Compound, Symmetry, Method, Result
Sn₂BiSbS₅, R3m, LDA, cell volume (hexagonal axes) 652.4 Å³; number of atoms in the cell 27
ordered TlSe₀.₅S₀.₅, Ima2, r2SCAN, volume of the unit cell (16 atoms) 449.9 Å³
Na3TbTl4, R32, r2SCAN, "conventional cell volume (hexagonal axes, Z = 3) 629.3 Å³"
Sn₂TeS₂, C2/m, optPBE-vdW, unit-cell volume 549.6 Å³; number of atoms in the cell 20